{"compound": "Cu₂MoSe₄", "space_group": "I4̄2m", "system": "freestanding sheet, 1-layer-thick film", "method": "HSE06+BSE", "EB of the lowest-lying direct exciton [eV]": 1.065, "lowest bright exciton energy [eV]": 1.475}
{"compound": "SrGeNb₂O₈", "space_group": "C2/m", "system": "(001) in-plane biaxial strain of -3%, no out-of-plane cell relaxation", "method": "HSE06+BSE", "EB of the lowest-lying direct exciton [eV]": 1.230, "lowest bright exciton energy [eV]": 4.832, "index of refraction n at a wavelength of 589 nm accounting for electron-hole attraction": 1.950}
{"compound": "SiSe2", "space_group": "I4/mcm", "method": "HSE06+BSE", "EB of the lowest-lying direct exciton [eV]": 0.680}
{"compound": "KCaBr₃ (potassium calcium bromide)", "space_group": "Cmcm", "system": "-2.25% equibiaxial strain in (001)", "method": "HSE06+BSE", "EB of the lowest-lying direct exciton [eV]": 0.794, "lowest bright exciton energy [eV]": 4.921, "index of refraction n at a wavelength of 589 nm accounting for electron-hole attraction": 1.920}
{"compound": "BiInO₃ (bismuth indate)", "space_group": "R3c", "method": "HSE06+BSE", "EB of the lowest-lying direct exciton [eV]": 0.435, "lowest bright exciton energy [eV]": 3.991, "index of refraction n at a wavelength of 589 nm accounting for electron-hole attraction": 2.577}
{"compound": "monoclinic indium niobate", "system": "uniaxial strain ∥ [010]: +1%", "method": "G0W0+BSE", "EB of the lowest-lying direct exciton [eV]": 0.530, "lowest bright exciton energy [eV]": 4.855, "reflectance (589 nm) [%]": 15.14, "real part of the complex refractive index at 589 nm": 2.274}
{"compound": "Y₆WO₁₂", "space_group": "R3̄", "method": "G0W0+BSE", "EB of the lowest-lying direct exciton [eV]": 1.243, "lowest bright exciton energy [eV]": 4.564, "index of refraction n at a wavelength of 589 nm accounting for electron-hole attraction": 2.013}
{"compound": "CaTiGe₂O₇", "space_group": "C2", "method": "HSE06+BSE", "EB of the lowest-lying direct exciton [eV]": 1.364, "lowest bright exciton energy [eV]": 3.745, "index of refraction n at a wavelength of 589 nm accounting for electron-hole attraction": 2.005}
{"compound": "SrSnTi₂O₆", "space_group": "R3", "system": "fixed SrSnHf₂O₆ cell", "method": "G0W0+BSE", "EB of the lowest-lying direct exciton [eV]": 0.473, "index of refraction n at a wavelength of 589 nm accounting for electron-hole attraction": 2.287}
{"compound": "tetragonal strontium dicarbide", "space_group": "I4/mmm", "system": "-2.4% equibiaxial strain in (110)", "method": "HSE06+BSE", "EB of the lowest-lying direct exciton [eV]": 0.715, "index of refraction n at a wavelength of 589 nm accounting for electron-hole attraction": 2.021}